When SnS on WSTe is calculated with r2SCAN+rVV10 with HSE06 band edges, the electron barrier from the lower sheet into the upper is 0.0615 eV.
We ran r²SCAN on Sc4InN2S (P-6m2) (on the lattice of Sc4InC2S) and found that its resistivity from phonons at 300 K (in the basal plane) is 27.10 μΩ cm, its resistivity from phonons at 300 K (along c) is 395.9 μΩ cm, its electron-phonon coupling constant λ is 0.423 and its electrons' mean free path at 300 K is 4.615 nm.
We ran r²SCAN on BiZrO4 (P-1) and found that its electrons per atom (filled shells, Bi 6s) is 1.4, its band centre from the valence band top (filled shells, Bi 6s) is -8.39 eV, its electrons per atom (filled shells, Bi 6p) is 1.1, its band centre from the valence band top (filled shells, Bi 6p) is -4.17 eV, its electrons per atom (filled shells, Zr 4d) is 1.7 and its band centre from the valence band top (filled shells, Zr 4d) is -3.50 eV.
When CB electrons in strontium bismuth tantalate (Cmc21) is calculated with HSE06 with spin–orbit coupling, the Seebeck coefficient at 300 K (doping 1e+18 per cm³) is -534 μV/K, the Seebeck coefficient at 300 K (doping 1e+19 per cm³) is -336 μV/K, the Seebeck coefficient at 300 K (doping 1e+20 per cm³) is -147 μV/K and the Seebeck coefficient at 300 K (doping 1e+21 per cm³) is -47 μV/K.
We ran r2SCAN+rVV10 shifted to the HSE06 gap on TlGaI4 (P21/c) and found that its refractive index at long wavelengths is 2.16, its electronic permittivity is 4.67, its refractive index at 589 nm is 2.26, its birefringence at long wavelengths is 0.018, its birefringence at 589 nm is 0.022 and its Abbe number is 15.
When Cd-site In (In(Cd)) in ordered Cd0.25Zn0.75Se (P-43m) (optimal growth conditions for forming the defect) is calculated with r2SCAN with HSE06 band edges, the formation energy with Fermi level at valence band top (charge +1) is -1.30 eV and the formation energy with Fermi level at valence band top (charge 0) is 0.78 eV.
When InSbSe2 (R-3m) is calculated with r2SCAN with spin–orbit coupling (remark: The undoped crystal's own electrons and holes change the coefficient by 10 μV/K or more up to 10²⁰ per cm³ at 300 K, up to 10²⁰ at 600 K and up to 10²⁰ at 900 K, and the second set's often at heavier doping and lower temperature too. Those values hang on the overlap, and on giving electrons and holes the same relaxation time. r2SCAN can close a real gap. HSE06 gives these bands no gap), the undoped Seebeck coefficient (300 K) is 3 μV/K, the undoped Seebeck coefficient (600 K) is 25 μV/K and the undoped Seebeck coefficient (900 K) is 31 μV/K.
We ran r²SCAN on La3Si2O8F (C2/c) (remark: without LO-TO splitting) and found that its top optical phonon is 1009 cm⁻¹.
We ran r²SCAN on a (10-10)-oriented surface of B4 zinc oxide and found that its surface energy is 1.11 J/m².
When lutetium(III) selenide (P21/m) is calculated with WC, the computed band gap is 0.78 eV.
We ran HSE06 with spin–orbit coupling on holes in the valence band of BaMg4Si3 (P4/mmm) and found that its Seebeck coefficient at 900 K (doping 1e+18 per cm³) is 44 μV/K, its Seebeck coefficient at 900 K (doping 1e+19 per cm³) is 46 μV/K, its Seebeck coefficient at 900 K (doping 1e+20 per cm³) is 61 μV/K and its Seebeck coefficient at 900 K (doping 1e+21 per cm³) is 96 μV/K.
We ran vdW-DF-cx on Cu3Pd2Au4Te12 (P-31m) and found that its net moment is 0.00 μB per atom.
We ran HSE06 on a (110)-oriented surface of Cd3BeSe4 (P-43m) (outermost layer CdBeSe2, subsurface Se, from the bulk band edges) and found that its surface ionization energy is 6.42 eV.
When ordered Zr0.5Ti0.5Se2 (C2/m) is calculated with r²SCAN, the r2SCAN gap without the coupling is 0.08 eV.
We ran r²SCAN on PdCrS2 (P63/mmc) and found that its resistivity times mean free path along worst axis is 40.4 ×10⁻¹⁶ Ω m².
We ran r2SCAN with HSE06 band edges on Ge-site Sb (Sb(Ge)) in Dy3AgGeS7 (P63) (remark: 4f levels left out) and found that its transition level above valence band (+1/0) is 1.67 eV, its transition level below conduction band (+1/0) is 1.26 eV, its transition level above valence band (0/-1) is 1.81 eV and its transition level below conduction band (0/-1) is 1.11 eV.